Simulation summary

K5V10O4F17 (Cmm2, #35) | r2SCAN+U | magnetic moment per formula unit: 0.00 μB
NaTl-type LiIn | r2SCAN | magnetic moment per formula unit: 0.00 μB
Li2Nb4O11 (C2/c, #15) | r2SCANh | magnetic moment per formula unit: 0.00 μB
NbFePd4 (Cmmm, #65) | v2-sregTM | magnetic moment per formula unit: 0.00 μB
BaCo2O3 (P2/m, #10) | PBEsol (remark: doubtful: it relaxed to a cell whose proportions differ from the given one's by over 8%; another spin order may be lower) | magnetic moment per formula unit: 2.59 μB
In3Mo4N8 (Pmma, #51) | r2SCAN | magnetic moment per formula unit: 0.00 μB
NaLiWO4 (R-3, #148) | HSE06 | magnetic moment per formula unit: 0.00 μB
Ti2PN (Pnma, #62) | r2SCAN+rVV10 | magnetic moment per formula unit: 0.00 μB
MoSi (P213, #198) | r2SCAN | magnetic moment per formula unit: 0.00 μB
chromium(II) chloride (Pnnm, #58) | HSE06 (remark: in its own antiferromagnetic order) | magnetic moment per formula unit: 0.00 μB
Ba15GdMgSc15O40 (P1, #1) | r2SCAN (remark: the magnetic order is undecided) | magnetic moment per formula unit: 7.00 μB
Ni3S4 (Fd-3m) | OFR2 | magnetic moment per formula unit: 0.00 μB